Computed values

Q: What does r2SCAN give for PaMn2P2 (I4/mmm, #139)?
A: The volume of the unit cell (10 atoms) is 152.2 Å³ and the volume per atom is 15.22 Å³.

Q: What does PBEsol give for V4CrFe3 (C2, #5)?
A: The volume of the unit cell is 183.4 Å³ and the number of formula units Z is 2.

Q: What does MS0 give for AuSnSb (P-43m)?
A: The volume of the unit cell (12 atoms) is 300.8 Å³ and the volume per atom is 25.07 Å³.

Task: estimate the r2SCAN+U result for Cr12O17 (C2, #5).
Answer: volume of the unit cell (58 atoms) 580.0 Å³ and volume per atom 10.00 Å³

Task: estimate the r2SCAN result for RuCoPd2Si8 (R-3m, #166).
Answer: volume of the unit cell (hexagonal axes) 528.6 Å³ and number of atoms in the cell 36

Task: estimate the r2SCAN+rVV10 result for TiIr2O7 (C2/c, #15).
Answer: volume of the unit cell 418.4 Å³ and number of formula units Z 4

Q: What does AM05 give for MgSiAs2 (P3m1, #156)?
A: The volume of the unit cell is 98.08 Å³ and the number of atoms in the cell is 4.

Q: What does PET-OMat-S (machine-learned potential) give for Nb5In3 (Cmmm, #65)?
A: The volume of the unit cell is 310.7 Å³, the number of atoms in the cell is 16 and the volume per atom is 19.42 Å³.

Task: estimate the PBEsol result for CaLaBiTe (R3m).
Answer: volume of the unit cell (hexagonal axes) 403.0 Å³ and number of formula units Z 3

Q: What does r2SCAN give for NbMoS3 (P2_1/m, #11)?
A: The volume of the unit cell (10 atoms) is 173.5 Å³ and the volume per atom is 17.35 Å³.

Q: What does PET-OMat-S (machine-learned potential) give for MoCoGaC (P63mc)?
A: The volume of the unit cell is 96.46 Å³ and the number of formula units Z is 2.

Task: estimate the GFN1-xTB (tight binding) result for omega-Ti.
Answer: volume of the unit cell (3 atoms) 54.79 Å³

Q: What does PBEsol give for In2Al3NP4 (R3m)?
A: The volume of the unit cell (hexagonal axes) is 605.3 Å³ and the number of formula units Z is 3.

Q: What does PET-MAD-S 1.6 (machine-learned potential) give for Ta3Ru5B2 (P4/mbm)?
A: The volume of the unit cell (20 atoms) is 264.8 Å³.

Q: What does LDA give for Np2Pt2Sn (P4/mbm, #127)?
A: The volume of the unit cell (Z = 2) is 207.1 Å³.

Q: What does r2SCAN give for TiTa3C (Pm, #6)?
A: The volume of the unit cell is 304.4 Å³, the number of formula units Z is 4 and the volume per atom is 15.22 Å³.

Task: estimate the AM05 result for LaCuGa2 (R-3m, #166).
Answer: volume of the unit cell (hexagonal axes, Z = 3) 242.4 Å³

Task: estimate the MACE-MPA-0 (machine-learned potential) result for Pb2GeSiO8 (C2/m, #12).
Answer: volume of the unit cell 278.4 Å³, number of formula units Z 2 and volume per atom 11.60 Å³

Q: What does LDA give for L12 ScGa3 (Pm-3m, #221)?
A: The volume of the unit cell is 64.34 Å³, the number of atoms in the cell is 4 and the volume per atom is 16.09 Å³.

Task: estimate the PET-OMat-S (machine-learned potential) result for Ta7V (Pmmm).
Answer: volume of the unit cell (Z = 1) 141.8 Å³ and volume per atom 17.73 Å³

Q: What does MACE-MPA-0 (machine-learned potential) give for Zr4MnFe3 (P4/mmm, #123)?
A: The volume of the unit cell is 128.9 Å³, the number of formula units Z is 1 and the volume per atom is 16.12 Å³.

Q: What does r2SCAN give for trigonal Li2ZrF6?
A: The volume of the unit cell is 98.54 Å³ and the number of formula units Z is 1.

Q: What does PET-OMat-S (machine-learned potential) give for MnCoAl (I4mm, #107) (remark: doubtful: it relaxed to a cell whose proportions differ from the given one's by over 8%)?
A: The volume of the unit cell (Z = 2) is 75.38 Å³.

Task: estimate the r2SCAN result for CaPtOF2 (Pmm2, #25).
Answer: volume of the unit cell 1074 Å³ and number of atoms in the cell 80

Task: estimate the LDA result for In4As3Sb (Amm2).
Answer: volume of the unit cell 466.5 Å³ and number of atoms in the cell 16

Task: estimate the r2SCAN result for Ti2Re3Al (P63/mmc).
Answer: volume of the unit cell (12 atoms) 190.0 Å³ and volume per atom 15.83 Å³

Task: estimate the PBEsol result for Ta7Ni (I4/mmm, #139).
Answer: volume of the unit cell 268.6 Å³, number of atoms in the cell 16 and volume per atom 16.79 Å³

Q: What does SevenNet-l3i5 (machine-learned potential) give for Al2TeSe (C2, #5)?
A: The volume of the unit cell is 538.0 Å³, the number of formula units Z is 6 and the volume per atom is 22.42 Å³.

Q: What does PBEsol give for defect chalcopyrite ZnAl2Se4?
A: The volume of the unit cell (Z = 2) is 330.0 Å³.

Task: estimate the SevenNet-0 (machine-learned potential) result for paraelectric LiNbO3 (R-3c).
Answer: volume of the unit cell (hexagonal axes) 334.7 Å³, number of atoms in the cell 30 and volume per atom 11.16 Å³

Q: What does r2SCAN+U give for KCo2F6 (Imma, #74)?
A: The volume of the unit cell is 538.9 Å³, the number of formula units Z is 4 and the volume per atom is 14.97 Å³.

Task: estimate the PBEsol result for VSi2 (I4/mmm).
Answer: volume of the unit cell (6 atoms) 75.66 Å³